{"formula": "Li2PdGa", "sg": "F-43m, #216", "xc": "PBEsol+DMFT", "coefficient of the T-linear term in the electronic heat capacity [mJ/(mol K²)]": 3.292}
{"formula": "TiAl2", "sg": "Cmmm", "case": "+0.75% biaxial strain in the (100) plane", "xc": "PBEsol+DMFT", "coefficient of the T-linear term in the electronic heat capacity [mJ/(mol K²)]": 3.045}
{"formula": "Pb2RuTaO6", "sg": "P4/mmm, #123", "xc": "PBEsol+DMFT", "coefficient of the T-linear term in the electronic heat capacity [mJ/(mol K²)]": 25.29}
{"formula": "CoPd4Al5", "sg": "P4/mmm", "xc": "PBEsol+DMFT", "coefficient of the T-linear term in the electronic heat capacity [mJ/(mol K²)]": 15.46}
{"formula": "Ba2PtNi3", "sg": "R-3m", "xc": "PBEsol+DMFT", "coefficient of the T-linear term in the electronic heat capacity [mJ/(mol K²)]": 9.558}
{"formula": "MoSi2-type Ti2Pd", "sg": "I4/mmm, #139", "xc": "PBEsol+DMFT", "coefficient of the T-linear term in the electronic heat capacity [mJ/(mol K²)]": 5.136}
{"formula": "VPtAl2", "sg": "P4/mmm", "xc": "PBEsol+DMFT", "coefficient of the T-linear term in the electronic heat capacity [mJ/(mol K²)]": 18.956}
{"formula": "Mg4Rh2PtAu", "sg": "R-3m, #166", "case": "(10-10) face, slab thickness = 3.8 Å", "xc": "PBEsol+DMFT", "coefficient of the T-linear term in the electronic heat capacity [mJ/(mol K²)]": 8.176}
{"formula": "Ni9BiSb2O3", "sg": "P-3m1, #164", "case": "strained +3.6% in shear between [0001] and [1-100]", "xc": "PBEsol+DMFT", "coefficient of the T-linear term in the electronic heat capacity [mJ/(mol K²)]": 61.29}
{"formula": "NiSiP2", "sg": "P-4m2", "case": "C222 order", "xc": "PBEsol+DMFT", "coefficient of the T-linear term in the electronic heat capacity [mJ/(mol K²)]": 4.736}
{"formula": "Y3Ni4As4", "sg": "Immm, #71", "xc": "PBEsol+DMFT", "coefficient of the T-linear term in the electronic heat capacity [mJ/(mol K²)]": 12.99}
{"formula": "MgTiZr2C", "sg": "P4/mmm, #123", "case": "at the lattice parameters of MgScZr2C", "xc": "PBEsol+DMFT", "coefficient of the T-linear term in the electronic heat capacity [mJ/(mol K²)]": 8.320}